First-principles data

Crystal  Space group  Method  Remark  Result
Ga2Te3  Imm2  HSE06 + SOC  -  undoped Seebeck coefficient at 600 K in the density-of-states scattering model -336 uV/K; undoped Seebeck coefficient at 900 K in the density-of-states scattering model -180 uV/K
wurtzite BP  P6_3mc  r2SCAN + SOC  -  undoped Seebeck coefficient at 600 K in the density-of-states scattering model -166 uV/K; undoped Seebeck coefficient at 900 K in the density-of-states scattering model -33 uV/K
minium (Pb3O4)  -  r2SCAN + SOC  -  undoped Seebeck coefficient at 900 K in the density-of-states scattering model -818 uV/K
orthorhombic AgPS  Pnma  r2SCAN + SOC  The undoped crystal's own electrons and holes change the coefficient by 10 μV/K or more up to 10¹⁹ per cm³ at 600 K and up to 10²⁰ at 900 K, and the second set's often at heavier doping and lower temperature too. Those values, of which some even have their sign reversed, hang on the gap, and on giving electrons and holes the same relaxation time. r2SCAN usually makes a gap too narrow. HSE06 gives these bands a gap of 0.89 eV  undoped Seebeck coefficient at 300 K in the density-of-states scattering model 493 uV/K; undoped Seebeck coefficient at 600 K in the density-of-states scattering model 215 uV/K; undoped Seebeck coefficient at 900 K in the density-of-states scattering model 100 uV/K
trigonal Bi2Ge2S5  P-3m1  HSE06 + SOC  -  undoped Seebeck coefficient at 300 K in the density-of-states scattering model -795 uV/K; undoped Seebeck coefficient at 600 K in the density-of-states scattering model -413 uV/K; undoped Seebeck coefficient at 900 K in the density-of-states scattering model -302 uV/K
hexagonal ScAuSi  P-6m2  HSE06 + SOC  -  undoped Seebeck coefficient at 300 K in the density-of-states scattering model 54 uV/K; undoped Seebeck coefficient at 600 K in the density-of-states scattering model 89 uV/K; undoped Seebeck coefficient at 900 K in the density-of-states scattering model 78 uV/K
TlDyTe2  R-3m  r2SCAN + SOC  The undoped crystal's own electrons and holes change the coefficient by 10 μV/K or more up to 10¹⁸ per cm³ at 900 K, and the second set's often at heavier doping and lower temperature too. Those values hang on the gap, and on giving electrons and holes the same relaxation time. r2SCAN usually makes a gap too narrow. In the DFT code and without spin-orbit coupling, HSE06 gives these bands a gap of 0.95 eV  undoped Seebeck coefficient at 600 K in the density-of-states scattering model 517 uV/K; undoped Seebeck coefficient at 900 K in the density-of-states scattering model 340 uV/K
MgHgTe2  I-42d  r2SCAN + SOC  -  undoped Seebeck coefficient at 600 K in the density-of-states scattering model -875 uV/K; undoped Seebeck coefficient at 900 K in the density-of-states scattering model -580 uV/K
monoclinic Tl2PbZrSe4  C2/c  r2SCAN + SOC  The undoped crystal's own electrons and holes change the coefficient by 10 μV/K or more up to 10¹⁸ per cm³ at 900 K, and the second set's often at heavier doping and lower temperature too. Those values hang on the gap, and on giving electrons and holes the same relaxation time. r2SCAN usually makes a gap too narrow. HSE06 gives these bands a gap of 0.82 eV  undoped Seebeck coefficient at 300 K in the density-of-states scattering model 285 uV/K; undoped Seebeck coefficient at 600 K in the density-of-states scattering model 188 uV/K; undoped Seebeck coefficient at 900 K in the density-of-states scattering model 185 uV/K
monoclinic SbAsTe3  C2/m  r2SCAN + SOC  The undoped crystal's own electrons and holes change the coefficient by 10 μV/K or more up to 10¹⁸ per cm³ at 300 K, up to 10¹⁹ at 600 K and up to 10²⁰ at 900 K, and the second set's often at heavier doping and lower temperature too. Those values, of which some even have their sign reversed, hang on the gap, and on giving electrons and holes the same relaxation time. r2SCAN usually makes a gap too narrow. HSE06 gives these bands a gap of 0.35 eV  undoped Seebeck coefficient at 300 K in the density-of-states scattering model 208 uV/K; undoped Seebeck coefficient at 600 K in the density-of-states scattering model 6 uV/K; undoped Seebeck coefficient at 900 K in the density-of-states scattering model -52 uV/K
hexagonal LaPdSb  P6_3/mmc  r2SCAN + SOC  The undoped crystal's own electrons and holes change the coefficient by 10 μV/K or more up to 10²⁰ per cm³ at 300 K, up to 10²⁰ at 600 K and up to 10²⁰ at 900 K, and the second set's often at heavier doping and lower temperature too. Those values, of which some even have their sign reversed, hang on the overlap, and on giving electrons and holes the same relaxation time  undoped Seebeck coefficient at 300 K in the density-of-states scattering model 72 uV/K; undoped Seebeck coefficient at 600 K in the density-of-states scattering model 46 uV/K; undoped Seebeck coefficient at 900 K in the density-of-states scattering model 38 uV/K
orthorhombic Ca5Ga2Sb6  Pbam  r2SCAN + SOC  The undoped crystal's own electrons and holes change the coefficient by 10 μV/K or more up to 10¹⁹ per cm³ at 300 K, up to 10²⁰ at 600 K and up to 10²⁰ at 900 K, and the second set's often at heavier doping and lower temperature too. Those values, of which some even have their sign reversed, hang on the gap, and on giving electrons and holes the same relaxation time. r2SCAN usually makes a gap too narrow. HSE06 gives these bands a gap of 0.30 eV  undoped Seebeck coefficient at 300 K in the density-of-states scattering model -70 uV/K; undoped Seebeck coefficient at 600 K in the density-of-states scattering model -54 uV/K; undoped Seebeck coefficient at 900 K in the density-of-states scattering model -33 uV/K
orthorhombic ordered Mg0.5Hg0.5Se  Pmn2_1  HSE06 + SOC  -  undoped Seebeck coefficient at 900 K in the density-of-states scattering model -719 uV/K
Ni2In-type CaH2  P6_3/mmc  r2SCAN + SOC  -  undoped Seebeck coefficient at 600 K in the density-of-states scattering model 819 uV/K; undoped Seebeck coefficient at 900 K in the density-of-states scattering model 569 uV/K
orthorhombic CuInZrSeS2  Cmcm  r2SCAN + SOC  The undoped crystal's own electrons and holes change the coefficient by 10 μV/K or more up to 10¹⁸ per cm³ at 600 K and up to 10¹⁹ at 900 K, and the second set's often at heavier doping and lower temperature too. Those values hang on the gap, and on giving electrons and holes the same relaxation time. r2SCAN usually makes a gap too narrow  undoped Seebeck coefficient at 300 K in the density-of-states scattering model 328 uV/K; undoped Seebeck coefficient at 600 K in the density-of-states scattering model 138 uV/K; undoped Seebeck coefficient at 900 K in the density-of-states scattering model 73 uV/K
tetragonal ordered Mg0.5Cd0.5SiAs2  I-4  r2SCAN + SOC  -  undoped Seebeck coefficient at 900 K in the density-of-states scattering model -642 uV/K